Simulation summary

AlGaLi in Cmcm, #63 was studied in GGA-PBE, where its unit-cell volume (12 atoms) equals 196.0 Å³.